Li2HgSiTe4 in I-42m
functional: r2SCAN, static, by perturbation theory
powder-averaged static d: 51.42 pm/V
largest static d for like polarisations: 70.26 pm/V

Mg2TiGeO6 in R3
functional: r2SCAN, static, by perturbation theory
powder-averaged static d: 2.14 pm/V
largest static d for like polarisations: 3.03 pm/V

K2LiNbO4 in I-4
functional: r2SCAN, static, by perturbation theory
powder-averaged static d: 2.04 pm/V
largest static d for like polarisations: 2.78 pm/V

Tl3PS4 in I-43m
functional: r2SCAN, static, by perturbation theory
powder-averaged static d: 15.70 pm/V
largest static d for like polarisations: 21.45 pm/V

cubic LaOF in F-43m
functional: r2SCAN, static, by perturbation theory
powder-averaged static d: 5.93 pm/V
largest static d for like polarisations: 8.10 pm/V

ZnIBr in I2_12_12_1
functional: r2SCAN, static, by perturbation theory
powder-averaged static d: 5.61 pm/V
largest static d for like polarisations: 7.67 pm/V

Zn3Al2Sb2Te3 in P1
functional: r2SCAN, static, by perturbation theory
powder-averaged static d: 62.97 pm/V
largest static d for like polarisations: 89.60 pm/V

defect chalcopyrite ZnGa2Se4 in I-4
functional: r2SCAN, static, by perturbation theory
powder-averaged static d: 29.51 pm/V
largest static d for like polarisations: 40.32 pm/V

HBO2 in P2_1
functional: r2SCAN, static, by perturbation theory
powder-averaged static d: 1.06 pm/V
largest static d for like polarisations: 1.74 pm/V

LiTlHPO3 in P3
functional: r2SCAN, static, by perturbation theory
powder-averaged static d: 3.82 pm/V
largest static d for like polarisations: 5.71 pm/V

KB4O6F in R3
functional: r2SCAN, static, by perturbation theory
powder-averaged static d: 0.70 pm/V
largest static d for like polarisations: 1.02 pm/V